| Formula | Space group | System | Theory | Remark | Result |
|---|---|---|---|---|---|
| zinc blende ZnS | F-43m | point defect H_{i} | r²SCAN with HSE06 band edges | - | (−/+) defect level above the top of the valence band 2.17 eV; (−/+) defect level below the bottom of the conduction band 1.20 eV |
| ordered Hf0.5Zr0.5O2 | Pc | Ti_{Hf}-Ga_{Hf} pair, an ordered alloy | HSE06 | - | (−/0) defect level above the top of the valence band 0.95 eV; (−/0) defect level below the bottom of the conduction band 4.63 eV; (2−/−) defect level above the top of the valence band 3.95 eV; (2−/−) defect level below the bottom of the conduction band 1.63 eV; (3−/2−) defect level above the top of the valence band 5.18 eV; (3−/2−) defect level below the bottom of the conduction band 0.40 eV |
| As2SeS2 | P21/c | point defect H_{i} | HSE06 | - | (−/+) defect level above the top of the valence band 1.38 eV; (−/+) defect level below the bottom of the conduction band 0.41 eV |
| BaCaZnP2 | Cmc21 | interstitial H | HSE06 | - | (−/+) defect level above the top of the valence band 0.87 eV; (−/+) defect level below the bottom of the conduction band 0.33 eV |
| LiTlHPO3 | C2 | S on O's site, site 4c at 0.15 0.56 0.59 | HSE06 | - | (0/+) defect level above the top of the valence band 0.87 eV; (0/+) defect level below the bottom of the conduction band 4.27 eV |
| CaZnOS | P63mc | O vacancy | DD-RSH-CAM | further charges may be stable | (+/2+) defect level above the top of the valence band 2.11 eV; (+/2+) defect level below the bottom of the conduction band 2.86 eV; (0/+) defect level above the top of the valence band 2.56 eV; (0/+) defect level below the bottom of the conduction band 2.41 eV |
| LaTa3O9 | C2/m | Mg on La's site | HSE06 | - | (−/+) defect level above the top of the valence band 0.84 eV; (−/+) defect level below the bottom of the conduction band 2.95 eV |
| Zn3TeSe2 | Cc | point defect Li_{Zn}, site 4a at 0.02 0.24 0.5 | DD-RSH-CAM | - | (−/0) defect level above the top of the valence band 0.06 eV; (−/0) defect level below the bottom of the conduction band 2.75 eV |